{"compound": "Zr6AlN", "space_group": "R-3", "method": "r2SCAN", "cell volume (hexagonal axes, 24 atoms) [Å³]": 480.2, "volume per atom [Å³]": 20.01}